At the r²SCAN+rVV10 level, C12H24INaO6 (space group R-3) shows an in-plane electron effective mass m*ab of 1.2 m_e and an electron effective mass along c of 0.85 m_e.

At the r²SCAN+rVV10 level, BaSnSiS4 (space group P21/m, #11) shows an electron effective mass along b of 0.43 m_e, an electron mass 5° off the a-axis of 0.47 m_e and an electron effective mass me* at 5° from the (001) normal of 0.60 m_e.

According to DFT-r2SCAN, Na3Mg2OsO6 (space group C2/m, #12) has an electron mass 2° off the a-axis of 2.2 m_e, an electron effective mass along b of 26 m_e and an electron effective mass me* at 2° from the (001) normal of 32 m_e.

At the DFT-r2SCAN level, Tl2AgF7 (space group Cmmm, #65) shows an electron m* (∥ a) of 0.35 m_e, an electron effective mass along b of 0.38 m_e and an electron effective mass along c of 0.46 m_e.

According to r²SCAN+U, Gd4Cr4O11 (space group P1, #1) has an electron effective mass me* at 16° to [1−10] of 0.89 m_e, an electron effective mass me* at 14° to [110] of 1.6 m_e and an electron effective mass along a direction 2° from [001] of 7.8 m_e.

At the r²SCAN+rVV10 level, gallium monotelluride (space group R-3m, #166) shows an in-plane electron effective mass m*ab of 0.24 m_e and an electron effective mass along c of 0.26 m_e.

At the r²SCAN+rVV10 level, RbTlAu2I4 (space group I222, #23) shows an electron effective mass along b of 0.68 m_e, an electron m* (∥ a) of 0.96 m_e and an electron effective mass along c of 2.6 m_e.

According to r²SCAN+U+rVV10, K2VBr4 (space group Cmmm, #65) has an electron effective mass along c of 1.1 m_e, an electron m* (∥ a) of 2.8 m_e and an electron effective mass along b of 3.5 m_e.